Simulation summary

tetragonal Cu2BeGeS4 (space group I-4) (bands: hse06, direction: fastest, kelvin: 300, field: 100, length: 50) was studied in ensemble Monte Carlo (on r²SCAN's valleys corrected by HSE06), where its electron vd,max equals 0.80 10⁷ cm/s, its field strength at which the electron drift velocity rises to 90% of its maximum equals 95 kV/cm, its drop in electron drift velocity from its peak to its value at twice the peak field equals 9 %, its v_drift (electrons, F = 100 kV/cm) equals 0.73 10⁷ cm/s, its ensemble-averaged electron energy at a field strength of 100 kV/cm equals 0.079 eV and its electron v_avg from x = 0 to 50 nm under an applied field of 100 kV/cm equals 0.724 10⁷ cm/s. Within ensemble Monte Carlo (on r²SCAN's valleys corrected by HSE06, with an input set by hand), cubic Zn4B6O13 (space group I-43m) (bands: hse06, direction: fastest, kelvin: 300, field: 300, length: 50, mass: 0.335, alpha: 0.47) (remark: with an input chosen by hand, still rising where the simulation ends) is found to have an electron vd,max of 2.40 10⁷ cm/s. Ca2YAsSe2 (space group Immm) (bands: hse06, direction: fastest, kelvin: 300, field: 100, length: 50) was studied in ensemble Monte Carlo (on r²SCAN's valleys corrected by HSE06) (remark: still rising where the simulation ends), where its electron vd,max equals 1.15 10⁷ cm/s.